Calculations on monoclinic TlGa2UBr8 (P2/m) with r²SCAN+rVV10 yield a shortest U–Br distance of 2.68 Å, a shortest Ga–Br distance of 2.73 Å and a shortest Tl–Br distance of 3.19 Å.

With r²SCAN, we obtain for Ca3AgIn3 (C2/m) a maximum ρλ over the transport axes of 53.8 ×10⁻¹⁶ Ω m².

Calculations on Y3InC (Pm-3m) with r²SCAN yield a compression modulus of 83 GPa.

With r²SCAN, we obtain for hexagonal CaNi3Ge2 (P6/mmm) an unscreened intraband plasma energy of 4.98 eV, a lowest principal unscreened plasma frequency of 3.79 eV, a position of the lowest plasmon resonance of 16.36 eV, a LSPR quality factor −ε′/ε″ (λ = 633 nm) of 0.40, a solar energy absorption of an opaque layer of 42 % and a T_lum (film thickness 10 nm) of 38 %.

Calculations on Ca2FeMoO6 (P21/c) with r²SCAN+U yield a computed E_gap of 0.94 eV.

Calculations on Sr4CaSi3 (I4/mcm) with r²SCAN yield an orbital-resolved DOS at EF for Sr 4d (eV⁻¹ per Sr atom) of 0.098, an orbital-resolved DOS at EF for Ca 3d (eV⁻¹ per Ca atom) of 0.11 and an orbital-resolved DOS at EF for Si 3p (eV⁻¹ per Si atom) of 0.22.

Calculations on orthorhombic ScZr4 (Imma) with r²SCAN yield a per-atom electron population of the occupied Sc(3d) states of 1.7, a barycentre of the filled part of the Sc 3d band referenced to the Fermi energy of -1.18 eV, a per-atom electron population of the occupied Zr(4d) states of 3.2 and a barycentre of the filled part of the Zr 4d band referenced to the Fermi energy of -1.28 eV.

Calculations on TiSn2S4Se2 (C2/m) with DFT-LDA (remark: doubtful: it includes the strain energy of another functional's geometry) yield a ΔEf of -0.71 eV atom⁻¹.